Simulation summary

formula & symmetry & case & theory & remark & result \\
\hline
alpha-CTa$_2$ & - & +1% [0001] uniaxial strain & r²SCAN & doubtful & mean Fermi velocity 4.463 10⁵ m/s \\
AgCo$_2$Ta & P4/mmm, no. 123 & in the unit cell of TaRuCo$_2$ & DFT-LDA & - & mean Fermi velocity 2.794 10⁵ m/s; largest spin moment on one atom 0.000 μB \\